First-principles data

We ran r²SCAN on famatinite (Cu3SbS4) and found that its bulk/shear modulus ratio is 2.55, its longitudinal acoustic velocity is 4.98 km/s, its transverse sound velocity is 2.53 km/s, its mean acoustic wave velocity is 2.83 km/s, its TD is 314 K and its amorphous limit of the lattice thermal conductivity is 0.77 W/m·K.
We ran r2SCAN with HSE06 band edges on an O substitutional on P in Be2Ge2AsP3 (space group C2) (site 2b at 0 0.78 0.5) and found that its ZPL energy for hole capture by the -1 charge state is 0.87 eV, its reorganisation energy λ for hole capture by a centre of charge -1 is 0.29 eV, its avg. phonon energy (h⁺ capture at q = -1) is 33 meV, its classical hole capture barrier from the configuration coordinate diagram (initial charge -1) is 0.28 eV, its Eem (radiative h⁺ capture, initial charge -1) is 0.58 eV and its photoluminescence linewidth at room temperature for recombination of a valence-band hole with the defect in charge state -1 is 0.31 eV.